Computed values

Calculations on CaSn3Se4 (Pm-3m) with DFT (r2SCAN) yield a unit cell volume of 216.5 Å³ and a number of atoms in the cell of 8.
Calculations on Sc₂GaAs (Cmcm, #63) with DFT (r2SCAN) yield a conventional cell volume of 325.9 Å³, a number of atoms in the cell of 16 and a volume per atom of 20.37 Å³.
Calculations on Ta₂CoB₂ (Immm, #71) with DFT (r2SCAN) yield a unit-cell volume of 109.4 Å³, a number of atoms in the cell of 10 and a volume per atom of 10.94 Å³.
With DFT (PBE), we obtain for Co₂OSeI₂ (P4mm, #99) a unit cell volume (6 atoms) of 133.7 Å³ and a volume per atom of 22.29 Å³.
Calculations on NiIr3Ge4 (Pm) with DFT (r2SCAN) yield a conventional cell volume (8 atoms) of 120.9 Å³.
Calculations on Zn2AsI (R-3m) with PET-MAD-S 1.6 (machine-learned potential) yield a conventional cell volume (hexagonal axes) of 267.9 Å³ and a number of atoms in the cell of 12.
With N12, we obtain for InGaAl₂N₄ (P4̄2m, #111) a cell volume V of 92.49 Å³, a number of formula units Z of 1 and a volume per atom of 11.56 Å³.
With rVV10, we obtain for Sn₂GeSiO₆ (R3, #146) a unit cell volume (hexagonal axes) of 437.9 Å³ and a number of formula units Z of 3.